At the r2SCAN meta-GGA level, yttrium nickel antimonide (YNi5Sb3) (space group Cmcm) shows a reflectance (450 nm) of 44 %, a reflectance (550 nm) of 48 %, a reflectance (633 nm) of 51 % and a reflectance (650 nm) of 50 %.
At the r2SCAN+rVV10 level, NaScTe2 (space group R-3m) shows a shear modulus of 24 GPa and a Young's modulus of 59 GPa.
According to r2SCAN meta-GGA, the Zr-Pd-Zn compound Zr6PdZn (space group I4/mmm) has a mean Bader basin volume (Zr) of 20.5 Å³, a mean Bader basin volume (Pd) of 24.2 Å³ and a mean Bader basin volume (Zn) of 20.1 Å³.
According to HSE06 hybrid DFT, strontium tantalum oxide (Sr6TaO8) (space group Fm-3m) (-3% biaxial strain in the (001) plane) has a theoretical band gap of 0.0 eV.